DFT results

Q: What does RPBE give for Tl$_{2}$PtI$_{6}$ (P4/mnc) (compare: mixture)?
A: The RPBE band gap is 0.93 eV.